* Y$_{3}$GaAl$_{2}$ intermetallic (#164): DFT-r2SCAN optical reflectivity R at 450 nm 62 %, optical reflectivity R at 550 nm 62 %, optical reflectivity R at 633 nm 62 %, optical reflectivity R at 650 nm 62 %
* gahnite (ZnAl$_{2}$O$_{4}$): r²SCAN+rVV10 effective mass of electrons 0.38 m0
* barium strontium oxide (BaSr$_{2}$O$_{3}$) (#71): DFT-r2SCAN effective mass of holes in the b direction 0.33 m0
* Au3BiTe4 (C2/m), on the lattice of Ag3BiTe4: PET-OMAD-S (machine-learned potential) lowest zone-centre optic mode frequency (negative when imaginary) -46.31 cm^-1
* USr2Na2Se6 (No. 12): r²SCAN+rVV10 shifted to the HSE06 gap refractive index at 589 nm at 9° to the c axis 2.65, index of refraction at 589 nm approximately perpendicular to the bc-plane 2.72, refractive index for 589 nm light polarised parallel to the b-axis 2.81
* YAtBr2 (C2/m): r²SCAN+rVV10 mean atoms-in-molecules (AIM) basin volume for Y 15.3 Å^3, mean atoms-in-molecules (AIM) basin volume for At 55.7 Å^3, mean atoms-in-molecules (AIM) basin volume for Br 40.5 Å^3
* B$_{2}$PAs (#122): DFT-r2SCAN effective mass of electrons 0.30 m0
* Mn5AuS8 (F-43m): DFT-r2SCAN L* value 64, CIE a* 1, CIE 1976 b* coordinate -3, C* (CIELAB color) 3
* a-Si–La–Ti–O–N (24.6 at.% Si, 12.5 at.% La, 1.9 at.% Ti, 39.7 at.% O and 21.4 at.% N): DFT-r2SCAN (remark: a learned potential made the glass) ΔE$_{f}$ -2.505 eV atom⁻¹
* yttrium ruthenium silicide (Y$_{3}$Ru$_{4}$Si$_{12}$) (#64): DFT-r2SCAN density of electronic states at ε$_{F}$ 0.20 per eV per atom
* SrPd4O8 (R-3m), +3% biaxial strain in the (0001) plane, other dimensions held: BEEF-vdW calculated band gap 0.00 eV
* P-3m1 Ba5Nb4O15(0001) on Fm-3m Ba2MgWO6(111): r²SCAN+rVV10 with HSE06 band edges valence band step from Ba$_{2}$MgWO$_{6}$ to Ba$_{5}$Nb$_{4}$O$_{15}$ -1.13 eV, conduction band step from Ba$_{2}$MgWO$_{6}$ to Ba$_{5}$Nb$_{4}$O$_{15}$ -1.31 eV
* Sn2Ge2STeSe2 (No. 6): r²SCAN+rVV10 average distance from Se to its 3 nearest neighbors 2.664 Å, average distance from Te to its 3 nearest neighbors 2.751 Å
* BaIn$_{4}$ intermetallic (#139): DFT-r2SCAN unscreened plasma energy ħω_pl 3.9 eV, rms Fermi velocity 0.93 ×10⁶ m/s, DOS at E$_{F}$ summed over both spin channels 0.20 per eV per atom, electron-phonon coupling strength 0.31, electron–phonon transport coupling constant λ$_{tr}$ 0.35, λ$_{tr}$-weighted median phonon energy 5.5 meV
* Sn$_{2}$PbZnSeTe$_{3}$ (#38): DFT-PBEsol S-wave velocity of the polycrystalline material 1.651 km/s, θ$_{D}$ from elastic constants 176.8 K
* Cs$_{2}$Ge$_{3}$Cl$_{8}$ (#12): r²SCAN+rVV10 electron effective mass m$_{e}$* along the b direction 0.60 m0, electron effective mass along c 2.7 m0
* SrW2Si2C (P4/mmm): DFT-HSE06 K$_{0}$ 166 GPa
* LaZrCu intermetallic (#63): DFT-r2SCAN average La Bader charge 1.06 e, average Zr Bader charge 0.38 e, average Cu Bader charge -1.44 e
* Sc4Sb2TeSe (P2/m): DFT-r2SCAN maximum ρλ over the transport axes 18.6 ×10⁻¹⁶ Ω m²
* NiCoFeF6 (P42nm): DFT-HSE06 largest magnitude of the magnetisation integrated over one Fe-centred atomic sphere 3.47 μB, largest magnitude of the magnetisation integrated over one Co-centred atomic sphere 2.64 μB, largest magnitude of the magnetisation integrated over one Ni-centred atomic sphere 1.75 μB
* C49 ZrSi$_{2}$ (021) deposited on cubic AlAs (110): r²SCAN+rVV10 shortest distance across the interface 2.34 Å, interface dipole potential 0.47 eV
* yttrium aluminum selenide (YAl$_{3}$Se$_{6}$) (#1): r²SCAN+rVV10 calculated density 4.08 g/cc, energy relative to the most stable decomposition products 22 meV/atom, atomization energy per atom 4.45 eV atom⁻¹
* SmCuSn (P63/mmc): DFT-r2SCAN (remark: 4f moments left out) magnetic moment 0.00 μB/atom
* K$_{2}$AgCl$_{2}$F$_{2}$ (#64): r²SCAN + spin-orbit coupling Ag orbital magnetic moment (spin quantization axis along a) 0.062 μB, F orbital magnetic moment (spin quantization axis along a) -0.004 μB, μ$_{orb}$ of Ag (spins ∥ c) 0.074 μB, μ$_{orb}$ of F (spins ∥ c) -0.003 μB